Task: estimate the PET-MAD-S 1.6 (machine-learned potential) result for CdZn4Se5 in I-4m2.
Answer: atomic volume 23.9 Å^3/atom

Task: estimate the DFT-r2SCAN result for CoIn3Mg3Pd2 in P-62m.
Answer: In 5p PDOS per atom integrated over occupied states 2.7 and indium 5p band centre (filled states only, Fermi level at zero) -3.09 eV

Task: estimate the DFT-r2SCAN result for Mg18Al11 in Cm.
Answer: computed band-gap energy 0.00 eV

Q: What does DFT-r2SCAN give for Bi2PtRh in P-3m1?
A: The incompressibility is 120 GPa.

Task: estimate the DFT (LDA) result for FeHfIrZn in F-43m.
Answer: frequency of the lowest Γ-point optical mode (negative values denote imaginary frequencies) 162.8 cm-1

Task: estimate the DFT-r2SCAN result for TaGaP in P4/nmm.
Answer: frequency of the lowest Γ-point optical mode (negative values denote imaginary frequencies) 92.04 cm-1

Task: estimate the DFT-HSE06 result for interstitial O in CsNaTiO3 in Cmcm.
Answer: E(0/+) - E_VBM 1.03 eV, E_CBM - E(0/+) 4.13 eV, E(-/0) - E_VBM 3.13 eV, E_CBM - E(-/0) 2.03 eV, E(2-/-) - E_VBM 3.32 eV and E_CBM - E(2-/-) 1.84 eV

Q: What does r2SCAN+rVV10 give for Ba2RhBiN in P4/mmm?
A: The enthalpy of formation is -0.76 eV/atom.